DFT results

Within r²SCAN+rVV10, C6H8CoO4 (space group C2/c) is found to have an elastic constant (C11) of 56.5 GPa, an elastic constant (C12) of 38.7 GPa, an elastic constant (C13) of 28.7 GPa, an elastic constant (C22) of 48.4 GPa, an elastic constant (C23) of 22.3 GPa and an elastic constant (C33) of 65.2 GPa.
Within r²SCAN, Ca₃O₁₄Ru₄Sr₃ (space group P1) is found to have an elastic constant (C24) of -4.1 GPa, an elastic constant (C25) of -1.8 GPa, an elastic constant (C26) of 2.5 GPa, an elastic constant (C34) of 0.8 GPa, an elastic constant (C35) of -4.7 GPa and an elastic constant (C36) of 4.3 GPa.
AsBiCrO₆ (space group C2) was studied in r²SCAN+U and HSE06, where its elastic constant (C44) equals 60.6 GPa, its elastic constant (C55) equals 77.9 GPa, its elastic constant (C66) equals 63.4 GPa, its elastic constant (C15) equals 31.5 GPa, its elastic constant (C25) equals -26.3 GPa and its elastic constant (C35) equals 8.6 GPa.
Within r²SCAN+rVV10, AuBi₂ (space group Fm3̄m) is found to have an elastic constant (C11) of 102 GPa, an elastic constant (C12) of 62.7 GPa and an elastic constant (C44) of 1.7 GPa.
Within r²SCAN, Pd₄RhZn₅ (space group P4/mmm) is found to have an elastic constant (C11) of 183 GPa, an elastic constant (C12) of 178 GPa, an elastic constant (C13) of 137 GPa, an elastic constant (C33) of 238 GPa, an elastic constant (C44) of 86.1 GPa and an elastic constant (C66) of 96.4 GPa.
Within r²SCAN, half-Heusler ErAuSn (space group F-43m) is found to have an elastic constant (C11) of 150 GPa, an elastic constant (C12) of 66.2 GPa and an elastic constant (C44) of 54.8 GPa.
CuSnTeO6 (space group C2/c) was studied in r²SCAN, where its elastic constant (C46) equals 3.4 GPa.
Within r²SCAN+rVV10, Se₂TeZr₂ (space group Immm) is found to have an elastic constant (C44) of 31.3 GPa, an elastic constant (C55) of 59.5 GPa and an elastic constant (C66) of 31.4 GPa.
MnRhSn (space group P63/mmc) was studied in r²SCAN, where its elastic constant (C11) equals 232 GPa, its elastic constant (C12) equals 161 GPa, its elastic constant (C13) equals 65.9 GPa, its elastic constant (C33) equals 228 GPa and its elastic constant (C44) equals 26.1 GPa.
CoCrZr (space group Amm2) was studied in r²SCAN, where its elastic constant (C44) equals 38.4 GPa, its elastic constant (C55) equals 49.0 GPa and its elastic constant (C66) equals 50.2 GPa.
La₄Ni₃Pd (space group Pmm2) was studied in r²SCAN, where its elastic constant (C11) equals 85.8 GPa, its elastic constant (C12) equals 48.1 GPa, its elastic constant (C13) equals 51.0 GPa, its elastic constant (C22) equals 81.5 GPa, its elastic constant (C23) equals 61.1 GPa and its elastic constant (C33) equals 64.2 GPa.
AuCu₂Ge₄ (space group C2/m) was studied in r²SCAN, where its elastic constant (C11) equals 131 GPa, its elastic constant (C12) equals 91.7 GPa, its elastic constant (C13) equals 71.6 GPa, its elastic constant (C22) equals 131 GPa, its elastic constant (C23) equals 71.9 GPa and its elastic constant (C33) equals 175 GPa.
Within r²SCAN+rVV10, AgSb₄Sn₅ (space group I4/mmm) is found to have an elastic constant (C11) of 94.2 GPa, an elastic constant (C12) of 60.5 GPa, an elastic constant (C13) of 21.9 GPa, an elastic constant (C33) of 133 GPa, an elastic constant (C44) of 5.9 GPa and an elastic constant (C66) of 59.4 GPa.
Within r²SCAN, InMg₅Zn₂ (space group I4/mcm) is found to have an elastic constant (C11) of 76.9 GPa, an elastic constant (C12) of 31.0 GPa, an elastic constant (C13) of 36.6 GPa, an elastic constant (C33) of 59.0 GPa, an elastic constant (C44) of 18.6 GPa and an elastic constant (C66) of 18.4 GPa.
Within r²SCAN, Ta5Ru (space group P4/mmm) is found to have an elastic constant (C11) of 329 GPa, an elastic constant (C12) of 190 GPa, an elastic constant (C13) of 169 GPa, an elastic constant (C33) of 313 GPa, an elastic constant (C44) of 96.9 GPa and an elastic constant (C66) of 88.8 GPa.
Within r²SCAN, NY₃Zn (space group Pm3̄m) is found to have an elastic constant (C11) of 182 GPa, an elastic constant (C12) of 39.3 GPa and an elastic constant (C44) of 62.8 GPa.
Within r²SCAN, La3Mg2Sn4 (space group C2/m) is found to have an elastic constant (C46) of 4.6 GPa.
Within r²SCAN, InNdPt (space group P6̄2m) is found to have an elastic constant (C11) of 144 GPa, an elastic constant (C12) of 74.8 GPa, an elastic constant (C13) of 89.4 GPa, an elastic constant (C33) of 122 GPa and an elastic constant (C44) of 46.3 GPa.
Within r²SCAN, S₂TiV (space group Pmma) is found to have an elastic constant (C11) of 209 GPa, an elastic constant (C12) of 83.9 GPa, an elastic constant (C13) of 77.7 GPa, an elastic constant (C22) of 164 GPa, an elastic constant (C23) of 39.2 GPa and an elastic constant (C33) of 127 GPa.
Within r²SCAN+rVV10, AsLa₆S₅ (space group C2/m) is found to have an elastic constant (C44) of 68.5 GPa, an elastic constant (C55) of 68.2 GPa, an elastic constant (C66) of 47.2 GPa, an elastic constant (C15) of -29.4 GPa, an elastic constant (C25) of 29.4 GPa and an elastic constant (C35) of 0.2 GPa.
Within r²SCAN+rVV10, Cu₂SiTe₃ (space group Imm2) is found to have an elastic constant (C11) of 97.1 GPa, an elastic constant (C12) of 31.4 GPa, an elastic constant (C13) of 54.8 GPa, an elastic constant (C22) of 111 GPa, an elastic constant (C23) of 45.4 GPa and an elastic constant (C33) of 83.0 GPa.
Within r²SCAN, FeCoRuGa (space group F-43m) is found to have an elastic constant (C11) of 274 GPa, an elastic constant (C12) of 180 GPa and an elastic constant (C44) of 134 GPa.
Within r²SCAN, In₄La₃Zn₂ (space group C2/m) is found to have an elastic constant (C46) of -3.3 GPa.
CuAl (space group Pnma) was studied in r²SCAN, where its elastic constant (C11) equals 135 GPa, its elastic constant (C12) equals 94.2 GPa, its elastic constant (C13) equals 96.0 GPa, its elastic constant (C22) equals 261 GPa, its elastic constant (C23) equals 77.2 GPa and its elastic constant (C33) equals 220 GPa.
O₉P₃RbZn (space group R32) was studied in r²SCAN, where its elastic constant (C11) equals 81.1 GPa, its elastic constant (C12) equals 33.4 GPa, its elastic constant (C13) equals 19.1 GPa, its elastic constant (C33) equals 155 GPa, its elastic constant (C44) equals 32.7 GPa and its elastic constant (C14) equals -4.3 GPa.
AgSc₄Zn₅ (space group P4/mmm) was studied in r²SCAN, where its elastic constant (C11) equals 122 GPa, its elastic constant (C12) equals 69.4 GPa, its elastic constant (C13) equals 65.4 GPa, its elastic constant (C33) equals 128 GPa, its elastic constant (C44) equals 69.8 GPa and its elastic constant (C66) equals 76.3 GPa.
Within r²SCAN+U, Ba₂Mn₂O₅ (space group Pbam) is found to have an elastic constant (C44) of 82.3 GPa, an elastic constant (C55) of 84.9 GPa and an elastic constant (C66) of 71.0 GPa.
Within r²SCAN, CdCsPbRb (space group P2₁/m) is found to have an elastic constant (C44) of 10.5 GPa, an elastic constant (C55) of 6.9 GPa, an elastic constant (C66) of 5.4 GPa, an elastic constant (C15) of -2.9 GPa, an elastic constant (C25) of 2.4 GPa and an elastic constant (C35) of 1.6 GPa.
Bi₃Rh₆SiSr (space group P6̄m2) was studied in r²SCAN, where its elastic constant (C11) equals 208 GPa, its elastic constant (C12) equals 107 GPa, its elastic constant (C13) equals 107 GPa, its elastic constant (C33) equals 202 GPa and its elastic constant (C44) equals 69.9 GPa.
Within r²SCAN, AlS₅Sr₂Y (space group Cmc2₁) is found to have an elastic constant (C11) of 119 GPa, an elastic constant (C12) of 29.9 GPa, an elastic constant (C13) of 29.3 GPa, an elastic constant (C22) of 63.3 GPa, an elastic constant (C23) of 39.6 GPa and an elastic constant (C33) of 66.9 GPa.
GaO₁₁V₃Zn₂ (space group P1̄) was studied in r²SCAN, where its elastic constant (C24) equals -2.8 GPa, its elastic constant (C25) equals -4.6 GPa, its elastic constant (C26) equals -5.1 GPa, its elastic constant (C34) equals -7.4 GPa, its elastic constant (C35) equals 7.9 GPa and its elastic constant (C36) equals 1.4 GPa.
C₃GeNb₄ (space group P6₃/mmc) was studied in r²SCAN, where its elastic constant (C11) equals 417 GPa, its elastic constant (C12) equals 156 GPa, its elastic constant (C13) equals 172 GPa, its elastic constant (C33) equals 321 GPa and its elastic constant (C44) equals 165 GPa.